First-principles data

compound & space group & theory & remark & result \\
\hline
NiAs-type manganese(II) selenide & - & hybrid DFT (HSE06) & - & net magnetic moment 0.00 μB/formula unit \\
(XeF2)(N2O4) & P-1 & rev-vdW-DF2 & - & total spin moment 0.00 μB/formula unit \\
LiV$_{3}$Se$_{6}$ & P$\bar{3}$m1 & DFT (PBE) & another spin order may be lower & total spin moment per formula unit 0.81 μB \\
GdZn$_{7}$TiV$_{15}$O$_{48}$ & P1 & DFT (r2SCAN) & the magnetic order is undecided & total spin moment 7.00 μB/formula unit \\
ScNi$_{2}$Al & Fm$\bar{3}$m & DFT (PBE) & - & magnetic moment 0.00 μB/formula unit \\
La3MnAlS7 & P63 & DFT (r2SCAN) & - & total spin moment per formula unit 0.00 μB \\
FrRuCl$_{6}$ & R$\bar{3}$ & hybrid DFT (HSE06) & not the ground state & net magnetic moment per f.u. 3.00 μ_B \\
LiBiO$_{2}$ & P1 & DFT (r2SCAN) & - & net magnetic moment 0.00 μB/formula unit \\
Rb$_{2}$V$_{2}$Br$_{3}$Cl$_{3}$ & Pm & WC & not the ground state & total spin moment per formula unit 6.0 μB \\
Ni$_{2}$Co$_{3}$O$_{8}$ & R$\bar{3}$m & r2SCAN+U & - & magnetic moment 1.00 μB per formula unit \\
Tl$_{2}$Ba$_{2}$GeSe$_{5}$ & P2$_{1}$ & DFT (r2SCAN) & - & net moment 0.00 μB/formula unit \\
HfNb4C5 & I4/m & DFT (r2SCAN) & - & magnetic moment 0.00 μB/formula unit \\